We ran r2SCAN on Sc₅Hf₃ (Pmm2, No. 25) and found that its slope of ln(magnetic moment) vs. ln(volume) is 0.36 and its K is 72.8 GPa.

When HoFeC₂ (Amm2, No. 38) is calculated with r2SCAN (remark: 4f moments left out), the slope of ln(magnetic moment) vs. ln(volume) is 1.33 and the K is 153 GPa.

We ran r2SCAN on Co₅SiB₂ (I4/mcm, No. 140) and found that its slope of ln(magnetic moment) vs. ln(volume) is 0.97 and its K is 246 GPa.

When Fe₆ZnAl (Amm2, No. 38) is calculated with r2SCAN, the slope of ln(magnetic moment) vs. ln(volume) is 0.60.

When Ti₂Ni₃Pt₄ (C2/m, No. 12) is calculated with r2SCAN, the slope of ln(magnetic moment) vs. ln(volume) is 4.62 and the K is 228 GPa.

When EuAu (Pnma, No. 62) is calculated with r2SCAN, the slope of ln(magnetic moment) vs. ln(volume) is 0.03 and the K is 51.2 GPa.

When Ag₂NbF₈ (C2/m, No. 12) is calculated with r2SCAN+rVV10, the slope of ln(magnetic moment) vs. ln(volume) is 0.14 and the K is 40.2 GPa.

When VMn5Ga2 (I4/mmm) is calculated with r2SCAN, the slope of ln(magnetic moment) vs. ln(volume) is 0.84 and the K is 81.6 GPa.

We ran r2SCAN on Ba3Sr4Mg2 (C2/m) and found that its slope of ln(magnetic moment) vs. ln(volume) is 0.79 and its K is 12.1 GPa.

When Ba3YTi2O9 (P-3m1) is calculated with r2SCAN, the slope of ln(magnetic moment) vs. ln(volume) is -0.06 and the K is 134 GPa.

We ran r2SCAN on Co2Ni2Ir (C2/m) and found that its slope of ln(magnetic moment) vs. ln(volume) is 0.66 and its K is 237 GPa.

We ran r2SCAN on VPd₉Ga₂ (P4/mmm, No. 123) and found that its slope of ln(magnetic moment) vs. ln(volume) is 3.20 and its K is 177 GPa.